With HSE, we obtain for the C–vacancy complex (C(N)–V(N)) in wurtzite aluminum nitride an Eb (positive means attraction) for (C(N)–V(N))^+3 formed from C(N)^0 + V(N)^+3 of 0.39 eV, an Eb (positive means attraction) for (C(N)–V(N))^+2 formed from C(N)^0 + V(N)^+2 of 1.08 eV, an Eb (positive means attraction) for (C(N)–V(N))^+1 formed from C(N)^0 + V(N)^+1 of 0.58 eV, an Eb (positive means attraction) for (C(N)–V(N))^0 formed from C(N)^-1 + V(N)^+1 of 0.77 eV, an Eb (positive means attraction) for (C(N)–V(N))^-1 formed from C(N)^-1 + V(N)^0 of 0.33 eV and an Eb (positive means attraction) for (C(N)–V(N))^-2 formed from C(N)^-1 + V(N)^-1 of -0.07 eV.